Calculations on Cu6Te3Se [R3] with DFT (r2SCAN) yield a volume of the unit cell (hexagonal axes, 30 atoms) of 573.7 Å³ and a volume per atom of 19.12 Å³.

With DFT (r2SCAN), we obtain for SrAgTeI [P4/nmm] a volume of the unit cell of 260.2 Å³ and a number of atoms in the cell of 8.

With DFT (r2SCAN), we obtain for Eu2Pd5AuH [Pmmm] a unit-cell volume (9 atoms) of 147.9 Å³.

Calculations on Mg4Au3Ge [C2/m] with DFT-PBEsol yield a volume of the unit cell (16 atoms) of 280.9 Å³.

Calculations on IrPtCu3Al5 [P4mm] with DFT-PBEsol yield a conventional cell volume (10 atoms) of 133.5 Å³.

Calculations on Ti3Ta7 [C2/m] with BEEF-vdW yield a unit cell volume of 358.7 Å³ and a number of atoms in the cell of 20.

With r²SCAN+rVV10, we obtain for rock-salt CdTe [Fm-3m] a unit-cell volume (Z = 4) of 220.8 Å³.

Calculations on GeSb2S4 [I-4m2] with r²SCAN+rVV10 yield a conventional cell volume (Z = 2) of 318.3 Å³.

Calculations on SrRh2Si2 [I4/mmm] with DFT (r2SCAN) yield a unit-cell volume of 179.9 Å³, a number of formula units Z of 2 and a volume per atom of 17.99 Å³.

With DFT-PBEsol, we obtain for CrMn3 [Pm-3m] a unit cell volume (Z = 1) of 42.36 Å³.

With hybrid DFT (HSE06), we obtain for SrSnO3 [Imma] a cell volume V (Z = 4) of 265.0 Å³ and a volume per atom of 13.25 Å³.

Calculations on Cd2Hg2ZnSe5 [R3m] with PET-OMat-S (machine-learned potential) yield a volume of the conventional unit cell (hexagonal axes) of 869.6 Å³ and a number of formula units Z of 3.

Calculations on YAl3O6 [R3] with SevenNet-l3i5+D3(BJ) (machine-learned potential) yield a unit cell volume (hexagonal axes, 30 atoms) of 290.8 Å³.

Calculations on Pd4AuSb [C2/m] with DFT (r2SCAN) yield a volume of the unit cell of 194.5 Å³ and a number of atoms in the cell of 12.

With DFT-PBE, we obtain for bixbyite Ga2O3 a unit cell volume (Z = 16) of 834.6 Å³ and a volume per atom of 10.43 Å³.

Calculations on TaReS2Te2 [P-6m2] with PBE+D3(BJ) yield a volume of the conventional unit cell of 126.4 Å³ and a number of atoms in the cell of 6.

With SevenNet-l3i5 (machine-learned potential), we obtain for CoNiB2 [Pmc21] a unit cell volume (8 atoms) of 63.35 Å³.

With DFT-PBEsol, we obtain for SrGeBr6 [Fm-3m] a volume of the unit cell of 1304 Å³ and a number of atoms in the cell of 32.

Calculations on Na2Hf2O5 [C2/m] with DFT (r2SCAN) yield a unit cell volume (18 atoms) of 295.3 Å³.

With DFT (r2SCAN), we obtain for InRhTiO5 [P-1] a unit cell volume (Z = 2) of 187.8 Å³.

With r²SCAN+rVV10, we obtain for ZnSnF6 [R-3] a cell volume (hexagonal axes) of 303.8 Å³ and a number of formula units Z of 3.

With OFR2, we obtain for CsCl-type LuIr a volume of the conventional unit cell (Z = 1) of 36.56 Å³.

Calculations on Ga4N2PAs [Pm] with DFT (r2SCAN) yield a unit cell volume (8 atoms) of 129.1 Å³.

With DFT-PBEsol, we obtain for Fe4Cu2PtNi [Amm2] a conventional cell volume (Z = 2) of 188.3 Å³ and a volume per atom of 11.77 Å³.